Calculated properties

[r2SCAN with HSE06 band edges] Li₂CN₂ (I4/mmm, tetragonal), magnesium on the lithium site, in the growth that favours it most (remark: further charges may be stable): formation energy with the Fermi level at midgap = 0.45 eV
[r2SCAN+rVV10] GaLaI₄ (C2/m, monoclinic): average La Bader charge = 1.86 e, average Ga Bader charge = 0.56 e, average I Bader charge = -0.60 e
[r2SCAN+rVV10] La₂RbBr₇ (Cmmm, orthorhombic): average Rb Bader charge = 0.91 e, average La Bader charge = 2.02 e, average Br Bader charge = -0.71 e
[r2SCAN] Zr3Co2Zn (P4/mmm): compression modulus = 126 GPa
[MACE-MPA-0 (machine-learned potential)] Sc₂AsS (R3̄m, rhombohedral): c44 = 77.22 GPa, Voigt-Reuss-Hill Poisson ratio ν_VRH = 0.208, longitudinal sound speed in the polycrystalline material = 6.245 km/s, transverse wave speed cT in a polycrystalline solid = 3.792 km/s, elastic Debye temperature θD = 466.1 K
[PBEsol+DMFT] GeCu2O4 (C2/c), +1.2% uniaxial strain along [100]: computed energy band gap = 3.51 eV
[r2SCAN] AgCd2AlS4 (I-42m): mass per unit volume = 4.36 g cm⁻³, formation energy ΔEcp relative to the most competing phases = 0 meV/atom, atomization energy per atom = 3.41 eV per atom
[OFR2] Ti3TeSe (Cmcm) (remark: doubtful): DOS within ~0.2 eV of EF = 0.666 states/eV per atom
[r2SCAN] NaBaP₃O₉·3H₂O (P1̄, triclinic): effective hole mass along a direction tilted 6° from the normal to the b–c plane = 17 mₑ, mh* at 9° from [011] = 37 mₑ
[HSE06] ordered AlAs₀.₈Sb₀.₂ (I4̄, tetragonal), +1.5% uniaxial strain along [001]: computed smallest direct gap = 2.323 eV, reciprocal of the direction-averaged inverse hole effective mass = 0.256 mₑ, strain energy per atom = 1.297 meV/atom, uniaxial normal stress (compression negative) = 1.183 GPa
[r2SCAN+D3(BJ)] CoAsO₄ (C2/m, monoclinic), at 4 GPa: minimum optical phonon frequency ω_min at the Γ point (imaginary modes negative) = 242.2 cm^-1
[r2SCAN+rVV10] BaTe₂ (Pnma, orthorhombic): mean atomic volume = 36.4 Å³ per atom
[r2SCAN+rVV10 shifted to the HSE06 gap] In2TeS5 (P1): n(0) = 2.55, ε∞ = 6.51, refractive index at 589 nm = 2.80, Δn (long-wavelength limit) = 0.425, 589 nm birefringence = 0.615, energy at which direct absorption first reaches 1 per micrometre = 2.80 eV
[SevenNet-l3i5 (machine-learned potential)] CrW₃ (Cmmm, orthorhombic): formation enthalpy = -0.02 eV per atom
[r2SCAN] AgPdLaSr (Amm2, orthorhombic): plasma frequency ωp = 3.78 eV, root-mean-square Fermi velocity = 4.50 ×10⁵ m/s, ρ0 × λ = 16.2 ×10⁻¹⁶ Ω m², lowest plasma frequency ωp = 3.34 eV, maximum plasma frequency = 4.16 eV, ρλ product along the best axis = 13.9 ×10⁻¹⁶ Ω m²
[PBEsol] SnAu₂SrSe₄(010) surface (I222, orthorhombic), 11.8 Å film: surface electron affinity = 4.29 eV
[r2SCAN+rVV10] PdLa₂S₃ (C2/c, monoclinic) (remark: elastically unstable): elastic stiffness constant C11 = 87.7 GPa, elastic stiffness constant C12 = 40.4 GPa, elastic stiffness constant C13 = 69.0 GPa, elastic stiffness constant C22 = 97.9 GPa, elastic stiffness constant C23 = 58.6 GPa, elastic stiffness constant C33 = 128 GPa
[learned potential, on a structure that it relaxed and DFT didn't] MnCuAl2 (I4/mmm), (112) surface, slab: large: O adsorption energy from a machine-learned potential (geometry optimized with that potential, not DFT) = -1.512 eV
[r2SCAN] ZnIr₄Ti₅ (P4/mmm, tetragonal): resistivity–mean free path product along the worst axis = 24.8 ×10⁻¹⁶ Ω m²
[r2SCAN] PdPt9Cu2 (P4/mmm): modulus of elasticity in shear = 79.1 GPa, tensile modulus = 214 GPa, Poisson's ratio = 0.36, mass per unit volume = 18.8 g cm⁻³, bulk modulus = 248 GPa, universal anisotropy index A^U = 0.47
[r2SCAN+rVV10] ZrMn₂Te₄ (C2/m, monoclinic): plasma frequency ωp = 0.33 eV, root-mean-square Fermi velocity = 2.04 ×10⁵ m/s, lowest plasma frequency ωp = 0.15 eV, maximum plasma frequency = 0.48 eV, ρλ product along the best axis = 527 ×10⁻¹⁶ Ω m²
[r2SCAN] Hf₄Zn₄Hg₂Ba₇O₂₁ (I4̄m2, tetragonal): computed minimum direct band gap = 2.39 eV
[B3LYP] TlAsSe₂ (P2₁/c, monoclinic) (remark: it relaxed far from the starting structure): lattice constant a = 6.824 Å, b-axis lattice constant = 26.018 Å, length of lattice vector c = 13.433 Å, β angle = 103.53 °
[r2SCAN] Mn3Co4Ga (I4/mmm): mass per unit volume = 8.54 g cm⁻³, formation energy ΔEcp relative to the most competing phases = 46 meV/atom, atomization energy per atom = 4.09 eV per atom, total DOS at the Fermi energy = 0.62 per eV per atom